Computed values

compound; space group; method; result
Ag₂MgGeS₄; No. 7; DFT (r2SCAN); "mass per unit volume 4.09 g/cm^3; formation energy with respect to competing phases 0 meV per atom; cohesion energy 3.54 eV per atom"
PbSn₂O₆; No. 60; DFT (r2SCAN); "mass per unit volume 8.01 g/cm^3; formation energy with respect to competing phases 22 meV per atom; cohesion energy 4.48 eV per atom"
Ti₂VO₅; No. 9; r²SCAN+U; "mass per unit volume 4.41 g/cm^3; formation energy with respect to competing phases 29 meV per atom"
WSiP₃; No. 164; DFT (r2SCAN); "mass per unit volume 5.51 g/cm^3; formation energy with respect to competing phases 11 meV per atom; cohesion energy 4.89 eV per atom"